Crystal & Symmetry & Case & Method & Remark & Defect formation energy with E$_{F}$ halfway between the VBM and CBM [eV] \\
\hline
zinc-blende InAs & F-43m & interstitial Cr, in the growth that favours it most & r²SCAN+rVV10 with HSE06 band edges & further charges may be stable & 1.04 \\
ScVO$_{8}$Se$_{2}$ & P2$_{1}$/c, no. 14 & O vacancy defect (Va$_\text{O}$), site 4e at 0.5 0.57 0.97, in the growth that favours it most & r²SCAN with HSE06 band edges & - & 2.19 \\
C22H14 & P21 & P on C's site, site 2a at 0.4 0.46 0.58, in equilibrium with the phases into which the crystal would decompose & r²SCAN+rVV10 with HSE06 band edges & - & 1.74 \\
InP & - & Fe dopant on an In site (Fe$_\text{In}$), in the growth that favours it most & r²SCAN+rVV10 with HSE06 band edges & - & 1.63 \\
zinc-blende GaP & F-43m & Sn on Ga's site, in the growth that favours it most & r²SCAN with HSE06 band edges & further charges may be stable & 0.48 \\
CdHgMg$_{2}$Se$_{4}$ & I$\bar{4}$2m, no. 121 & Hg vacancy defect (Vac$_\text{Hg}$), in the growth that favours it most & r²SCAN+rVV10 with HSE06 band edges & - & 1.93 \\
cubic In$_{2}$O$_{3}$ & - & Fe dopant on an In site (Fe$_\text{In}$), site 8a at 0 0 0, in the growth that favours it most & r²SCAN with HSE06 band edges & - & 0.61 \\
Al$_{2}$InSb$_{3}$ & Cc, no. 9 & H interstitial defect (H$_\text{i}$), in the growth that favours it most & r²SCAN+rVV10 with HSE06 band edges & - & 1.65 \\
Bi$_{4}$Au$_{3}$Sm$_{3}$ & I$\bar{4}$3d, no. 220 & Bi self-interstitial (Bi$_\text{i}$), in the growth that favours it most & r²SCAN+rVV10 with HSE06 band edges & - & 2.87 \\
Ca$_{5}$Ge$_{3}$O$_{11}$ & P$\bar{1}$, no. 2 & O vacancy defect (Vac$_\text{O}$), site 2i at 0.29 0.99 0.1, in the growth that favours it most & r²SCAN with HSE06 band edges & further charges may be stable & 0.90 \\
LaPS$_{4}$ & I4$_{1}$/acd, no. 142 & Y dopant on a La site (Y$_\text{La}$), site 8a at 0 0.25 0.38, in the growth that favours it most & r²SCAN+rVV10 with HSE06 band edges & - & 0.04 \\
Sc2Te3 & Fddd & Al on Sc's site, site 16g at 0.12 0.12 0.04, in the growth that favours it most & r²SCAN+rVV10 with HSE06 band edges & - & 0.51 \\
BeCd$_{3}$Te$_{4}$ & P$\bar{4}$3m, no. 215 & F dopant on a Te site (F$_\text{Te}$), in the growth that favours it most & r²SCAN+rVV10 with HSE06 band edges & - & 1.95 \\
HgCd3S4 & P-43m & Li on Hg's site, in the growth that favours it most & r²SCAN+rVV10 with HSE06 band edges & - & 0.40 \\
GaAgGeS$_{4}$ & I$\bar{4}$, no. 82 & Ga-on-Ge antisite (Ga$_\text{Ge}$), in the growth that favours it most & r²SCAN with HSE06 band edges & further charges may be stable & 0.08 \\